{"formula": "Ti4Nb2In", "sg": "C2/m", "xc": "r2SCAN", "unit cell volume (Z = 2) [Å³]": 255.1}
{"formula": "Cr8Ru", "sg": "I4/mmm", "xc": "r2SCAN", "volume of the unit cell (18 atoms) [Å³]": 209.5}
{"formula": "MoW3Cr9", "sg": "R3m", "xc": "PET-OMat-S (machine-learned potential)", "cell volume V (hexagonal axes, Z = 3) [Å³]": 510.0, "volume per atom [Å³]": 13.08}
{"formula": "ordered ZnSe0.25S0.75", "sg": "P-43m", "xc": "PBE", "unit cell volume (8 atoms) [Å³]": 167.4}
{"formula": "NiSnNb2O8", "sg": "C2/m", "xc": "PET-OMat-S (machine-learned potential)", "unit cell volume [Å³]": 341.5, "number of formula units Z": 2, "volume per atom [Å³]": 14.23}
{"formula": "MoReTe4", "sg": "P-6m2", "xc": "rev-vdW-DF2", "cell volume V (6 atoms) [Å³]": 153.3}
{"formula": "Eu3In2P4", "sg": "Pnnm", "xc": "r2SCAN0", "unit-cell volume [Å³]": 470.3, "number of atoms in the cell": 18}
{"formula": "Ag2S4O13", "sg": "C2", "xc": "r2SCAN+rVV10", "conventional cell volume (Z = 2) [Å³]": 522.1}
{"formula": "Hf24InSi15", "sg": "Imm2", "xc": "r2SCAN", "cell volume V [Å³]": 1454, "number of atoms in the cell": 80}
{"formula": "ordered Sn0.25Si0.75S2", "sg": "C2", "xc": "HSE06", "volume of the unit cell [Å³]": 582.7, "number of atoms in the cell": 24}
{"formula": "MgBi2HfO6", "sg": "R3", "xc": "MS0", "conventional cell volume (hexagonal axes, Z = 3) [Å³]": 403.9, "volume per atom [Å³]": 13.46}
{"formula": "Tl2AgGaF6", "sg": "Fm-3m", "xc": "r2SCAN", "conventional cell volume [Å³]": 636.4, "number of formula units Z": 4, "volume per atom [Å³]": 15.91}
{"formula": "NbSeCl", "sg": "P63mc", "xc": "r2SCAN+D4", "unit cell volume [Å³]": 127.5, "number of atoms in the cell": 6, "volume per atom [Å³]": 21.25}
{"formula": "CoPtGeSi", "sg": "Pm", "xc": "r2SCAN", "unit cell volume (8 atoms) [Å³]": 112.0}
{"formula": "HgPd2Ag", "sg": "Fm-3m", "xc": "OFR2", "unit cell volume [Å³]": 263.1, "number of atoms in the cell": 16}
{"formula": "Cd2HgSSe2", "sg": "Imm2", "xc": "Stillinger-Weber (force field)", "unit cell volume (Z = 2) [Å³]": 321.9}